Calculated properties

compound  symmetry  system  functional  remark  result  measured
Nb21S8  I4/m  (100) surface, ending in Nb over S  DFT (r2SCAN)  -  surface energy 1.83 J/m²  -
Cu2ZnGeS4  Ama2  -  DFT-PBEsol  -  density of states within about 0.4 eV of the Fermi level 0.309 states/eV per atom  -
BaMgF4  Cmc21  -  r2SCAN, harmonic  -  lowest optical phonon at Γ (negative if imaginary) by r2SCAN 55 cm⁻¹; highest phonon at Γ without the LO shift by r2SCAN 515 cm⁻¹; lowest phonon among the waves that double the cell (negative if imaginary) by r2SCAN 31 cm⁻¹; most imaginary phonon (negative, or 0 if there is none) by r2SCAN 0 cm⁻¹; top of the phonon spectrum by r2SCAN 569 cm⁻¹; mean phonon frequency by r2SCAN 252 cm⁻¹  -
perovskite YScO3(001) on orthorhombic KNbO3(010)  -  -  r2SCAN+rVV10  -  work of separation 2.59 J/m²; shortest distance across 2.05 Å; interface dipole -0.34 eV  -
aluminium oxide  Pbcn, orthorhombic  -  DD-r2SCANH  -  theoretical band gap 9.45 eV  Al2O3 (α, R-3c): band gap = 8.8 eV (300 K)
cubic Xe(100) on a cubic Tl2PtCl6(100) substrate  -  -  r2SCAN+rVV10 with HSE06 band edges  -  valence offset (film less substrate) -1.05 eV; conduction offset (film less substrate) 3.36 eV  -
Sr-Rh-Pd-Bi compound SrRhPdBi2  P2_1/m, monoclinic  -  r2SCAN+rVV10  -  interband ε2 (3 eV) 7.3; interband ε2 (5 eV) 7.7  -
tetragonal InGaAs2(112) [zincblende (110)] on a tetragonal CuInSe2(110) substrate, coincidence cell 2  -  -  r2SCAN+rVV10 with HSE06 band edges  not checked against measurements  valence offset (film less substrate) 0.35 eV; conduction offset (film less substrate) 0.17 eV  -
hexagonal MoTe2(0001) on a TiO2(100) (P4_2/mnm) substrate, coincidence cell 2  -  -  r2SCAN+rVV10 with HSE06 band edges  -  valence offset (film less substrate) 2.76 eV; conduction offset (film less substrate) 0.595 eV  -
TaGaBaOx glass (Ta:Ga:Ba = 67:19:14)  -  -  r2SCAN+rVV10  a learned potential made the glass  harmonic heat capacity (500 K) 0.365 J/(g K); harmonic heat capacity (600 K) 0.378 J/(g K)  -
Mn4P6N12S  I-43m, cubic  at 300 K  DFT (r2SCAN)  -  median speed (heat carriers) 3.7 km/s  -
Sr3Al2P4 (strontium aluminum phosphide)  Pnnm, orthorhombic  at 600 K  r2SCAN+rVV10  -  lattice thermal conductivity 2.2 W/(m K); isotopically pure lattice thermal conductivity 2.2 W/(m K); lattice thermal conductivity in 100 nm grains 1.7 W/(m K); lattice thermal diffusivity 1.4 mm²/s; isochoric heat capacity 1.61 MJ/(m³ K); heat capacity weighted anharmonic linewidth percent of frequency 3.0  -